Computed values

Task: estimate the DFT (PBEsol) result for GaAlSb2 (P3m1).
Answer: unit cell volume 356.0 Å³ and number of formula units Z 3

Task: estimate the optB88-vdW result for W2Mo2S3Se5 (P3m1, #156).
Answer: unit cell volume 242.2 Å³, number of formula units Z 1 and volume per atom 20.19 Å³

Task: estimate the PET-MAD-S 1.6 (machine-learned potential) result for divanadium nitride (I41/amd, #141).
Answer: unit cell volume (12 atoms) 126.3 Å³

Task: estimate the DFT (r2SCAN) result for Ti4CoNi (Cmmm, #65) (remark: doubtful: a missing or small moment may come from starting with too little spin, or none).
Answer: unit cell volume 171.0 Å³ and number of formula units Z 2

Q: What does DFT (PBEsol) give for ZrNb3C4 (R-3m, #166)?
A: The unit cell volume (hexagonal axes) is 273.4 Å³ and the number of atoms in the cell is 24.

Task: estimate the DFT (r2SCAN) result for ordered BaZr0.5Ti0.5O3 (Fm-3m, #225).
Answer: unit cell volume 549.6 Å³ and number of atoms in the cell 40

Q: What does DFT (r2SCAN) give for LaMgON (Pca21, #29)?
A: The unit cell volume is 251.4 Å³, the number of formula units Z is 4 and the volume per atom is 15.71 Å³.

Task: estimate the MACE-MPA-0 (machine-learned potential) result for MgCoO2 (Pmn21, #31) (remark: not the ground state).
Answer: unit cell volume (8 atoms) 101.3 Å³

Q: What does hybrid DFT (HSE06) give for HgMg3SeTe3 (P3m1, #156)?
A: The unit cell volume is 257.9 Å³ and the number of formula units Z is 1.

Q: What does DFT (r2SCAN) give for Cu2HgZrSe4 (I-42m, #121)?
A: The unit cell volume is 393.9 Å³ and the number of formula units Z is 2.

Q: What does PET-MAD-S 1.6 (machine-learned potential) give for ScPb2TaO6 (P4/mmm)?
A: The unit cell volume (10 atoms) is 134.1 Å³ and the volume per atom is 13.41 Å³.

Q: What does MACE-MPA-0 (machine-learned potential) give for MgCuInTeS2 (Cm, #8)?
A: The unit cell volume is 304.9 Å³ and the number of formula units Z is 2.

Task: estimate the DFT (PBEsol) result for ZrNiGa (P-62m, #189).
Answer: unit cell volume 137.2 Å³ and number of formula units Z 3

Q: What does DFT-LDA give for TaCuGa2 (P4/mmm, #123)?
A: The unit cell volume (Z = 1) is 56.14 Å³.

Task: estimate the r²SCAN+rVV10 result for Y2TeS2 (P-3m1, #164).
Answer: unit cell volume (5 atoms) 131.5 Å³

Task: estimate the DFT (PBEsol) result for La3BiSe3 (C2/m, #12).
Answer: unit cell volume 991.6 Å³, number of atoms in the cell 28 and volume per atom 35.41 Å³

Task: estimate the DFT-LDA result for CsGaCuAs2 (P-4m2, #115).
Answer: unit cell volume 130.0 Å³, number of formula units Z 1 and volume per atom 26.00 Å³

Q: What does DFT (r2SCAN) give for La5Ga2 (C2/c)?
A: The unit cell volume (Z = 4) is 929.6 Å³ and the volume per atom is 33.20 Å³.

Task: estimate the DFT (r2SCAN) result for NiGe3P4 (I-42m, #121).
Answer: unit cell volume (Z = 2) 301.3 Å³ and volume per atom 18.83 Å³

Task: estimate the r²SCAN+D3(BJ) result for Sc2SSeTe (P21/m).
Answer: unit cell volume 254.3 Å³, number of formula units Z 2 and volume per atom 25.43 Å³

Q: What does DFT (PBEsol) give for InGa2AlAs4 (I-42m, #121)?
A: The unit cell volume is 384.6 Å³ and the number of formula units Z is 2.

Q: What does r²SCAN+rVV10 give for ZrTeS (P3m1, #156)?
A: The unit cell volume is 80.91 Å³ and the number of atoms in the cell is 3.

Task: estimate the DFT (PBE) result for Na3TaNb2O9 (P-3m1, #164).
Answer: unit cell volume (Z = 1) 188.6 Å³

Task: estimate the DFT (r2SCAN) result for KSnGeH (R3m, #160).
Answer: unit cell volume (hexagonal axes) 311.8 Å³ and number of formula units Z 3